Calculated properties

tetragonal Pr$_2$Mn$_2$O$_3$Se$_2$ (space group I4/mmm) was studied in r2SCAN, where its unit-cell volume (18 atoms) equals 319.5 Å³.